First-principles data

r²SCAN predicts that TiV2B4 (titanium vanadium boride) (space group Immm, no. 71) has a CIE L* of 77, a CIELAB red-green coordinate a* of 1, a b* of 3 and a C* value in CIELAB color space of 3.
HSE06 predicts that Ge2HfN4 (space group R3m, no. 160) has a computed minimum direct energy gap of 2.262 eV.
r²SCAN gives LaNiAs (lanthanum nickel arsenide) (space group I4_1md, no. 109) a ρ × λ (worst axis) of 67.1 ×10⁻¹⁶ Ω m².
HSE06 predicts that a C substitutional on N in BrNTh (space group P4/nmm, no. 129) (remark: further charges may be stable) has a transition level ε(3+/−) measured from the VBM of 1.61 eV and a transition level ε(3+/−) measured down from the CBM of 2.02 eV.
HSE06 predicts that Ba2ZnSe3 (barium zinc selenide) (space group Pnma, no. 62) has a computed E_g (direct) of 2.62 eV, a computed band gap with SOC of 2.48 eV and a computed direct band gap with SOC of 2.48 eV.
r²SCAN gives C2SbSc4Te (space group P-6m2, no. 187) an optical dielectric constant (real part, 633 nm) of 7.4 and an imaginary permittivity ε″ at 633 nm of 12.
HSE06 + spin-orbit coupling gives mobile electrons in La2W3O12 (lanthanum tungsten oxide) (space group C2/c, no. 15) a thermopower S with 1e+18 carriers/cm³ at 300 K of -574 uV/K, a thermopower S with 1e+19 carriers/cm³ at 300 K of -376 uV/K, a thermopower S with 1e+20 carriers/cm³ at 300 K of -188 uV/K and a thermopower S with 1e+21 carriers/cm³ at 300 K of -46 uV/K.
r²SCAN gives Sr2Pt4Sn3Si (strontium platinum tin silicide) (space group P-4m2, no. 115) a closest Pt–Si contact distance of 2.59 Å, a closest Pt–Sn contact distance of 2.59 Å and a closest Sr–Sn contact distance of 3.46 Å.